Compound, Space group, Method, Remark, Formation energy per atom [eV per atom], measured
ReB2-type WB2, P63/mmc, r2SCAN, -, -0.37, -
monoclinic Au1 Ba8 Zn2, "C2/m, #12", r2SCAN, -, -0.18, -
hexagonal Ba3 C3 N3 Rh1, "P63/m, #176", r2SCAN+SOC, doubtful: it includes the strain energy of another functional's geometry, -0.78, -
MoCoGaC, P-6m2, r2SCAN+rVV10, -, -0.04, -
monoclinic Ni3 Ta1, "P21/m, #11", BLYP, -, -0.36, -
PaSnBr6, C2/m, r2SCAN+rVV10, -, -1.34, -
orthorhombic C3 Hf1 Nb1 Ti1, "Imm2, #44", r2SCAN, -, -0.91, -
Mg7Al22O40, Cm, r2SCAN, -, -3.23, -
Pb2OsO5(OH), Cm, r2SCAN, -, -1.16, -
tetragonal PtS (platinous sulfide), "P42/m, #84", r2SCAN, -, -0.51, "PtS (P42/mmc): formation enthalpy = -82.5 kJ/mol, or -0.428 eV/atom (298 K)"
tetragonal F6 K2 Te1, "P42/mnm, #136", r2SCAN, -, -2.59, -
monoclinic Au1 Nb2 Pd3 Te12, "Pm, #6", r2SCAN+rVV10, -, -0.33, -